First-principles data

TiMoAl6 [C2/m], Cd substituting for Al (next to 8 Al, 3 Mo and 1 Ti), 1 in 18 by r²SCAN -> density of electronic states g(E) within roughly 0.4 eV on either side of the Fermi level 0.279 states/eV per atom
Hf5Si3 [P63/mcm] by LDA (VWN) -> density of electronic states g(E) within roughly 0.4 eV on either side of the Fermi level 0.500 states/eV per atom